DFT-r2SCAN run on Ru₂Al₉ in P2₁/c, no. 14 finished: formation energy per atom = -0.4 eV per atom
r2SCAN+rVV10 run on C₂H₆Zn in P2₁/c, no. 14 finished: formation energy per atom = -0.1 eV per atom
DFT-r2SCAN run on Ca₂PF in P2/m, no. 10 finished: formation energy per atom = -2.3 eV per atom
DFT-r2SCAN run on MnZnAl₂ in I4/mmm, no. 139 finished: formation energy per atom = -0.2 eV per atom
RPA run on orthorhombic LiBH₄, on the r2SCAN structure finished: formation energy per atom = -0.4 eV per atom; vs measured: formation enthalpy = -190.8 kJ/mol (298 K)
DFT-r2SCAN run on VFeCo in I4mm, no. 107 finished: formation energy per atom = -0.1 eV per atom
SevenNet-0 (machine-learned potential) run on β1-Mg₃Nd finished: formation energy per atom = -0.1 eV per atom
DFT-PBEsol run on ordered Sr₀.₅Ca₀.₅TiO₃ in Pmc2₁, no. 26 finished: formation energy per atom = -3.2 eV per atom
DFT-PBEsol run on Bi₂VSbO₈ in P2/c, no. 13, 2 + 2 superlattice finished: formation energy per atom = -1.7 eV per atom
SevenNet-0 (machine-learned potential) run on Zr₂Zn₃Si in Pmm2, no. 25 finished: formation energy per atom = -0.4 eV per atom
DFT-r2SCAN run on Zr₂VPd₉ in P4/mmm, no. 123 finished: formation energy per atom = -0.7 eV per atom
DFT-r2SCAN run on ordered CaZn₂Ge₁.₅Si₀.₅ in P4̄m2, no. 115 finished: formation energy per atom = -0.4 eV per atom
DFT-r2SCAN run on Sc₈CoCu₂ in P1̄, no. 2 finished: formation energy per atom = -0.1 eV per atom
DFT-r2SCAN run on Sc₄Pd₄Pt₅ in I4/m, no. 87 finished: formation energy per atom = -1.0 eV per atom
DFT-HSE06 run on ScCdAu4 in F-43m finished: formation energy per atom = -0.3 eV per atom
DFT-r2SCAN run on Ag₅V₁₂O₃₂ in Cm, no. 8 finished: formation energy per atom = -2.2 eV per atom
DFT-r2SCAN run on Zr4IrC2 in Cmcm finished: formation energy per atom = -0.9 eV per atom
DFT-HSE06 run on SrCu₂O₂ in I4₁/amd, no. 141 finished: formation energy per atom = -1.5 eV per atom
DFT-r2SCAN run on CsRbAg₂PdTe₃ in P2₁/m, no. 11 finished: formation energy per atom = -0.6 eV per atom
DFT-r2SCAN run on GaCr₃HfSe₈ in R3m, no. 160 finished: formation energy per atom = -1.0 eV per atom
r2SCAN+rVV10 run on Ca₃LaAs₃ in R3c, no. 161 finished: formation energy per atom = -1.5 eV per atom
r2SCAN+rVV10 run on K₃SrMg₂Cl₉ in P3̄m1, no. 164 finished: formation energy per atom = -2.4 eV per atom
r2SCAN+rVV10 run on Sc₂Ti₂O₇ in I4̄, no. 82 finished: formation energy per atom = -3.6 eV per atom
r2SCAN+rVV10 run on defect stannite HgIn₂Te₄ finished: formation energy per atom = -0.4 eV per atom
DFT-r2SCAN run on Ca5AgAu2 in I4/mcm finished: formation energy per atom = -0.6 eV per atom
DFT-r2SCAN run on YInO₃ in Pnma, no. 62 finished: formation energy per atom = -2.8 eV per atom
DFT-r2SCAN run on RbYIn₂Br₆ in R3, no. 146 finished: formation energy per atom = -1.7 eV per atom
DFT-r2SCAN run on V₃Te in Pm3̄n, no. 223 finished: formation energy per atom = -0.2 eV per atom
DFT-HSE06 run on Ta5V5Ru2 in Pmmm, 1 + 1 superlattice finished: formation energy per atom = -0.2 eV per atom
AM05 run on Ca3MnN3 in Cmcm (remark: not the ground state; doubtful: it includes the strain energy of another functional's geometry) finished: formation energy per atom = -1.1 eV per atom
r2SCAN+rVV10 run on Y₆RhBr₁₀ in P1̄, no. 2 finished: formation energy per atom = -1.8 eV per atom
DFT-r2SCAN run on Sr₂Pd₆InSi in C2/m, no. 12 finished: formation energy per atom = -0.6 eV per atom